Calculated properties

According to PBEsol, Au substituting for Pd (next to 8 Pd, 2 W and 2 Zn) in WPd6Zn (P4/mmm) (1 in 24) has a density of states within about 0.4 eV of the Fermi level of 0.502 states/eV per atom. At the HSE06 level, Al9NbTa2 (I4/mmm, no. 139) shows a density of states within about 0.4 eV of the Fermi level of 0.123 states/eV per atom. At the SOGGA11 level, BaCo2N2 (I4/mcm, no. 140) shows a density of states within about 0.4 eV of the Fermi level of 0.300 states/eV per atom. At the PBEsol level, ordered Hf0.5Ti0.5Ir3 (Fm-3m, no. 225) shows a density of states within about 0.4 eV of the Fermi level of 0.730 states/eV per atom, a shear modulus (Hill average) of 175.9 GPa, a Young's modulus (Hill average) of 444.9 GPa, a highest zone-centre vibration of the computed cell of 216.9 cm⁻¹, an energy of mixing from TiIr3 and HfIr3 in the Pm-3m structure of 17.28 meV/atom and a Poisson's ratio (Hill average) of 0.265. At the HSE06 level, SbScSe (P4/nmm, no. 129) shows a density of states within about 0.4 eV of the Fermi level of 0.354 states/eV per atom. According to LDA, SnTiZr (P-62m, no. 189) has a density of states within about 0.4 eV of the Fermi level of 0.831 states/eV per atom. According to LDA, OV (R-3m, no. 166) (initially R-3m) has a density of states within about 0.4 eV of the Fermi level of 0.693 states/eV per atom. At the PBEsol level, a neutral Nb antisite on the Zr site (next to 6 N) in CN4NbZr4 (R-3m, no. 166) (periodic cell with 30 atoms) (remark: doubtful: it relaxed to a cell whose proportions differ from the given one's by over 8%) shows a density of states within about 0.4 eV of the Fermi level of 0.299 states/eV per atom. According to LDA, C5MoSi2Ta2 (P3m1, no. 156) (P3m1-type order, 36% pairs of dissimilar atoms) has a density of states within about 0.4 eV of the Fermi level of 0.417 states/eV per atom. At the r²SCAN level, an Ir dopant on a Co site (next to 4 Ge, 2 Pd and 6 Ti) in CoGe2PdTi2 (Amm2, no. 38) (on 1 of 6 sublattice sites) shows a density of states within about 0.4 eV of the Fermi level of 0.584 states/eV per atom, a spin polarisation near the Fermi level of 2.18 %, a net spin moment of the cell of 7.723 μB and a largest spin moment on one atom of 1.460 μB. At the HSEsol level, a Pt dopant on a Pd site in Al2Pd (Fm-3m, no. 225) (x_Pt = 25%) (remark: doubtful) shows a density of states within about 0.4 eV of the Fermi level of 0.275 states/eV per atom. At the TPSS level, SrMg5 (P4/mmm) (remark: doubtful) shows a density of states within about 0.4 eV of the Fermi level of 0.472 states/eV per atom. At the HSE06 level, Sc3RhGaAl2SnGe (Ima2) shows a density of states within about 0.4 eV of the Fermi level of 0.261 states/eV per atom. According to PBEsol, Na2VS2F (C2/m) has a density of states within about 0.4 eV of the Fermi level of 0.436 states/eV per atom and a largest spin moment on one atom of 1.417 μB. According to PBEsol, Co6Nb2Ta5 (R-3m, no. 166) has a density of states within about 0.4 eV of the Fermi level of 1.036 states/eV per atom, a shear modulus (Hill average) of 116.4 GPa, a Young's modulus (Hill average) of 301.4 GPa, an elastic constant C11 of 426.8 GPa, an elastic constant C12 of 144.1 GPa and an elastic constant C13 of 160.7 GPa. According to r²SCAN, Sb substituting for Ge in La2Cu2GeSn (P-6m2) (1 in 4) has a density of states within about 0.4 eV of the Fermi level of 0.553 states/eV per atom.